YRhZnGe2 (I-4m2) | r2SCAN | R at λ = 450 nm 45 % | R at λ = 550 nm 48 % | R at λ = 633 nm 54 % | R at λ = 650 nm 55 %
YScZnGa (F-43m) | r2SCAN | R at λ = 450 nm 50 % | R at λ = 550 nm 55 % | R at λ = 633 nm 56 % | R at λ = 650 nm 56 %
Ag3SiS4 (Pmn21) | r2SCAN | R at λ = 450 nm 17 % | R at λ = 550 nm 12 % | R at λ = 633 nm 11 % | R at λ = 650 nm 10 %
Mg2PdCu2 (R-3m) | r2SCAN | R at λ = 450 nm 51 % | R at λ = 550 nm 66 % | R at λ = 633 nm 74 % | R at λ = 650 nm 76 %
SrPdAgAs2 (P4/nmm) | r2SCAN | R at λ = 450 nm 28 % | R at λ = 550 nm 35 % | R at λ = 633 nm 52 % | R at λ = 650 nm 55 %
Y4SbTe3 (Cmmm) | r2SCAN+rVV10 | R at λ = 450 nm 25 % | R at λ = 550 nm 18 % | R at λ = 633 nm 14 % | R at λ = 650 nm 14 %
NbVCrFe (F-43m) | r2SCAN | R at λ = 450 nm 52 % | R at λ = 550 nm 56 % | R at λ = 633 nm 58 % | R at λ = 650 nm 58 %
YAgAl2 (R-3m) | r2SCAN | R at λ = 450 nm 55 % | R at λ = 550 nm 53 % | R at λ = 633 nm 52 % | R at λ = 650 nm 52 %
MnCr2AsO8 (Cmmm) | r2SCAN+U | R at λ = 450 nm 24 % | R at λ = 550 nm 21 % | R at λ = 633 nm 18 % | R at λ = 650 nm 17 %
Zr2Ni4Al3 (Cmce) | r2SCAN | R at λ = 450 nm 49 % | R at λ = 550 nm 54 % | R at λ = 633 nm 58 % | R at λ = 650 nm 58 %
ZrCr2CP (Cmcm) | r2SCAN | R at λ = 450 nm 50 % | R at λ = 550 nm 53 % | R at λ = 633 nm 55 % | R at λ = 650 nm 55 %
NiPSe (Pmn21) | r2SCAN | R at λ = 450 nm 51 % | R at λ = 550 nm 49 % | R at λ = 633 nm 44 % | R at λ = 650 nm 44 %
Y3Mg3PdSi2 (P-62m) | r2SCAN | R at λ = 450 nm 52 % | R at λ = 550 nm 49 % | R at λ = 633 nm 49 % | R at λ = 650 nm 50 %
SrCa4Al5Sn (P-6m2) | r2SCAN | R at λ = 450 nm 56 % | R at λ = 550 nm 57 % | R at λ = 633 nm 54 % | R at λ = 650 nm 52 %
LaMg5Ni (Cmcm) | r2SCAN | R at λ = 450 nm 66 % | R at λ = 550 nm 65 % | R at λ = 633 nm 66 % | R at λ = 650 nm 66 %
TiWRh6 (P-6m2) | r2SCAN | R at λ = 450 nm 69 % | R at λ = 550 nm 66 % | R at λ = 633 nm 62 % | R at λ = 650 nm 61 %
Zr3Sn4Sb2 (C2) | r2SCAN | R at λ = 450 nm 57 % | R at λ = 550 nm 61 % | R at λ = 633 nm 59 % | R at λ = 650 nm 59 %
Hf2ZrNi2 (P4/mbm) | r2SCAN | R at λ = 450 nm 50 % | R at λ = 550 nm 60 % | R at λ = 633 nm 61 % | R at λ = 650 nm 61 %
Ca3NiSn4 (Pmmn) | r2SCAN | R at λ = 450 nm 52 % | R at λ = 550 nm 50 % | R at λ = 633 nm 48 % | R at λ = 650 nm 49 %
Y3PtIn5 (P-62m) | r2SCAN | R at λ = 450 nm 53 % | R at λ = 550 nm 49 % | R at λ = 633 nm 57 % | R at λ = 650 nm 57 %
Mg3Pt4B3 (I-43d) | r2SCAN | R at λ = 450 nm 47 % | R at λ = 550 nm 56 % | R at λ = 633 nm 57 % | R at λ = 650 nm 57 %
La3Ag4Sn2Ge2 (Immm) | r2SCAN | R at λ = 450 nm 50 % | R at λ = 550 nm 49 % | R at λ = 633 nm 49 % | R at λ = 650 nm 50 %
Y4BSeS2 (I-4m2) | r2SCAN | R at λ = 450 nm 27 % | R at λ = 550 nm 30 % | R at λ = 633 nm 31 % | R at λ = 650 nm 32 %
Ba2Cu3Si5 (Ibam) | r2SCAN | R at λ = 450 nm 49 % | R at λ = 550 nm 51 % | R at λ = 633 nm 50 % | R at λ = 650 nm 50 %